DFT results

Ti3SnO8 (space group P2) | r2SCAN meta-GGA | formation energy from the elements: -2.94 eV per atom
Ca2RhPd3Ge4 (space group P-4m2, no. 115) | optB88-vdW | formation energy from the elements: -0.61 eV per atom
Bi3Se4Br (space group C2/m, no. 12) | optB86b-vdW | formation energy from the elements: -0.44 eV per atom
Sr2YInTe5 (space group Cmc2_1, no. 36) | r²SCAN+rVV10 | formation energy from the elements: -1.49 eV per atom
Hf2GaBi3 (space group P-4m2, no. 115) | r2SCAN meta-GGA | formation energy from the elements: -0.20 eV per atom
ordered In0.5Al0.5S (space group C2/c, no. 15) | DFT (PBEsol) | formation energy from the elements: -0.80 eV per atom
Sm3NiGaS7 (space group P63) | r2SCAN meta-GGA | formation energy from the elements: -1.78 eV per atom
CrFeAl2 (space group Fm-3m, no. 225) | r2SCAN meta-GGA | formation energy from the elements: -0.19 eV per atom
RePdP2 (space group P2_1/m, no. 11) | r²SCAN+rVV10 | formation energy from the elements: -0.38 eV per atom
Cr6CoRh (space group P-4m2, no. 115), m/n superlattice, m = 2, n = 2 | MACE-MPA-0 (machine-learned potential) | formation energy from the elements: 0.07 eV per atom
KRb3Cu2Au2Cl4Br8 (space group P-4m2, no. 115) | MACE-MPA-0+D3(BJ) (machine-learned potential) | formation energy from the elements: -1.16 eV per atom
tetragonal LaC2 (space group I4/mmm) | DFT (PBEsol) | formation energy from the elements: -0.13 eV per atom; vs measured: formation enthalpy -17 kcal/mol (298 K)